Calculated properties

At the r²SCAN level, Ir$_2$NiCu in P$\bar{6}$m2, #187 (remark: another spin order may be lower) shows a M$_{tot}$ of 2.22 μB per formula unit.